Computed values

DFT (r2SCAN) gives Si: silicon with 1 B added and 4 Si removed, in charge state −2, structure aeebd2 an E − E_initial of -0.76 eV.